Simulation summary

Within DFT (r2SCAN), Zr2GaP (Cmcm) is found to have an elastic constant (C44) of 36.8 GPa, an elastic constant (C55) of 131 GPa and an elastic constant (C66) of 44.9 GPa. Within DFT (r2SCAN), TiMnRuGe (I-4m2) is found to have a largest atomic moment of 3.33 μB, a magnetisation of 0.00 T, a size of the spin polarisation at Fermi level of 0.00 % and a lead of parallel spins over the best other order of -83 meV per magnetic atom. Within rVV10, an atomically thin sheet of GeP (2L, θ = 180°, P atop Ge) is found to have a binding energy of the two layers of 0.379 J/m². Within DFT (r2SCAN), the IrPt2(10-10) surface (No. 164) (slab thickness = 12.0 Å) is found to have a work function of 5.50 eV. K2Au4AsP (I-4) (1 + 1 superlattice) was studied in hybrid DFT (HSE06) (remark: doubtful), where its calculated band gap equals 1.38 eV. Zr5TaFe4 (No. 123) was studied in DFT (r2SCAN), where its states at the Fermi level per eV per atom of its element (Zr 4d) equals 0.51, its states at the Fermi level per eV per atom of its element (Ta 5d) equals 0.97 and its states at the Fermi level per eV per atom of its element (Fe 3d) equals 0.56. ErMoB3 (P21/m) was studied in DFT (r2SCAN), where its shear modulus equals 166 GPa, its Young's modulus equals 395 GPa, its Poisson ratio equals 0.19, its density equals 8.69 g/cm³, its hydrostatic bulk modulus equals 209 GPa and its universal anisotropy index equals 0.20. Within hybrid DFT (HSE06), a Li-for-Cd substitution (Li_Cd) in Cd4TeSe3 (No. 215) (remark: further charges may be stable) is found to have a transition level above valence band (+1/-1) of 0.21 eV and a transition level below conduction band (+1/-1) of 1.21 eV. Within DFT (r2SCAN), Sc2Se (No. 63) is found to have a resistivity rise at 300 K of 0.37 % per K, a resistivity at 77 K of 8.6 μΩ cm, a resistivity of 8nm wire along best of three axes at 300 K of 48 μΩ cm, a current weighted mean free path at 300 K of 4.2 nm, a Drude lifetime at 300 K of 14 fs and an electronic thermal conductivity by Wiedemann Franz at 300 K of 12 W/(m K). Within DFT (r2SCAN), CoNiPt4 (No. 123) is found to have an absorption of a small sphere in water (400 to 700 nm) of 13 μm²/μm³ and an absorption of a small sphere in water (700 to 1350 nm) of 2.8 μm²/μm³. Within r2SCAN+SOC, positive charge carriers (holes) in SrSnSiO5 (No. 15) is found to have a Seebeck coefficient at 900 K (doping 1e+18 per cm³) of 781 μV/K, a Seebeck coefficient at 900 K (doping 1e+19 per cm³) of 582 μV/K, a Seebeck coefficient at 900 K (doping 1e+20 per cm³) of 384 μV/K and a Seebeck coefficient at 900 K (doping 1e+21 per cm³) of 185 μV/K. Within r2SCAN+rVV10, Sr3GeSe3S (R3m) is found to have a net moment of 0.00 μB per atom. HfZr2N (No. 71) was studied in DFT (r2SCAN), where its mean Bader charge (Hf) equals 0.30 e, its mean Bader charge (Zr) equals 0.90 e and its mean Bader charge (N) equals -2.10 e. the Mn2Fe2Co(0001) surface (No. 166) (slab thickness = 9.9 Å) was studied in DFT (r2SCAN), where its surface energy equals 2.88 J/m². Within HSE06+SOC, electrons in zircon-type LuVO4 (I41/amd) is found to have a Seebeck coefficient at 300 K (doping 1e+18 per cm³) of -511 μV/K, a Seebeck coefficient at 300 K (doping 1e+19 per cm³) of -315 μV/K, a Seebeck coefficient at 300 K (doping 1e+20 per cm³) of -137 μV/K and a Seebeck coefficient at 300 K (doping 1e+21 per cm³) of -36 μV/K. Within r2SCAN+rVV10, the (110) surface of Ca2Al2O5 (Ima2) is found to have a surface energy of 1.72 J/m².